[r²SCAN+rVV10] BiCuGdO4 in I4mm: vacuum potential jump across the isolated layer = 2.86 eV, monolayer thickness t (top to bottom atomic plane) = 4.16 angstrom, center-to-center distance between adjacent layers in the bulk = 6.20 angstrom, shortest interlayer contact = 2.94 angstrom